Computed values

| Compound | Space group | Theory | Reflectance at 450 nm [%] | Reflectance at 550 nm [%] | Reflectance at 633 nm [%] | Reflectance at 650 nm [%] |
|---|---|---|---|---|---|---|
| TiMnCoGa | Pmmm | r²SCAN | 54 | 54 | 55 | 55 |